compound & space group & functional & result \\
\hline
BiMgBaSb & I4/mmm & r²SCAN+rVV10 & occupation n_5s per Sb atom 1.8; DOS-weighted average of E − EF over occupied Sb 5s states -8.52 eV; occupation n_5p per Sb atom 3.8; DOS-weighted average of E − EF over occupied Sb 5p states -1.76 eV \\
NiPt2Y2 & Immm & HSE06 & E_f -1.04 eV/atom \\